Calculated properties

Calculations on Sr2Fe2OSe2F2 in I4/mmm (at 4 GPa) with DFT (PBEsol) yield a lowest ω_opt(Γ) (< 0 if imaginary) of 83.04 cm⁻¹. With r2SCAN meta-GGA, we obtain for Ca2Ag4Al5 in Immm, no. 71 an orbital-resolved DOS at EF for Ca 3d (eV⁻¹ per Ca atom) of 0.40, an orbital-resolved DOS at EF for Ag 4d (eV⁻¹ per Ag atom) of 0.048 and an orbital-resolved DOS at EF for Al 3p (eV⁻¹ per Al atom) of 0.35. With r2SCAN meta-GGA, we obtain for ScNbCo2 in P4/mmm, no. 123 a bulk modulus of 139 GPa. Calculations on Zn2Ga3Al in Cmmm with r2SCAN meta-GGA yield an electron occupation of the 3d subshell per zinc atom of 10, a normalized first moment of the occupied Zn 3d projected density of states about EF of -7.82 eV, an electron occupation of the 4s subshell per gallium atom of 1.2, a normalized first moment of the occupied Ga 4s projected density of states about EF of -5.94 eV, an electron occupation of the 4p subshell per gallium atom of 2.2 and a normalized first moment of the occupied Ga 4p projected density of states about EF of -4.52 eV. With r²SCAN with HSE06 band edges, we obtain for Ba vacancy in Ba2TiSi2O8 in P4bm (in the growth that favours it most) (remark: further charges may be stable) an E_f(q = 0, EF = E_VBM) of 4.70 eV, an E_f(q = -1, EF = E_VBM) of 5.64 eV and an E_f(q = -2, EF = E_VBM) of 7.63 eV. With r²SCAN+rVV10, we obtain for Cs3Li2Br5 in Imm2, no. 44 a zz component of the Li electric-field-gradient tensor in its principal axis system of 0.047 ×10²¹ V/m², a Li quadrupolar asymmetry parameter ηQ of 0.59, a magnitude of the Li quadrupole coupling constant of 0.046 MHz and a highest nuclear quadrupole resonance frequency of lithium of 0.024 MHz. Calculations on La2(CN2)3 in C2/m with r2SCAN meta-GGA yield a centre of the most intense infrared absorption band of 2063 cm⁻¹, a maximum IR mode intensity of 13078 km/mol, a total IR intensity of 17071 km/mol and a highest polar LO phonon frequency of 2223 cm⁻¹. Calculations on the CsCl-type YbPd(110)/cubic lead sulfide (110) interface with r²SCAN+rVV10 with HSE06 band edges (remark: this method failed a lab check: a barrier's change between two metals on one substrate) yield a hole barrier height of 0.69 eV. With r2SCAN meta-GGA, we obtain for ScCu in Pnma, no. 62 a resistivity × MFP, worst axis of 28.3 ×10⁻¹⁶ Ω m². Calculations on SrPd4Sn2 in P42/mnm, no. 136 with r2SCAN meta-GGA yield a density of states at the Fermi energy including spin-orbit interaction of 0.57 per eV per atom. Calculations on ZnZr3 in Pmmn with r2SCAN meta-GGA yield a calculated band gap of 0.00 eV. Calculations on CaCuO2 in Cmcm (at 300 K) with r2SCAN meta-GGA yield a median heat-carrier speed in the least thermally conductive direction of 2.3 km s⁻¹ and a median relaxation time of heat-carrying phonons along the lowest-κ direction of 3.6 ps. With r2SCAN meta-GGA, we obtain for HfMoSb4 in Cm, no. 8 a solar-weighted absorptance of an optically thick sample of 49 %, a fraction of daylight transmitted by a 10-nm-thick film of 18 %, a width of the energy range where the principal components of Re ε differ in sign of 0.00 eV and an average interband contribution to Im(ε) in the 800–2500 nm range of 20. With r²SCAN+rVV10, we obtain for K2AgP in Cmcm a band-gap shift per unit pressure of 3.6 meV/GPa, a calculated volume deformation potential of the band gap aV of -0.10 eV, a calculated V(∂Eg^dir/∂V) of 0.49 eV and a B of 27.2 GPa. Calculations on Pu2O(PO4)2 in Cmce, no. 64 with r2SCAN meta-GGA yield an effective hole mass parallel to b of 11 m₀ and a hole effective mass along [100] of 17 m₀. With DFT (PBEsol), we obtain for Li2CuScN2 in R-3m a shear modulus of 84 GPa and a Young's modulus (Y) of 209 GPa.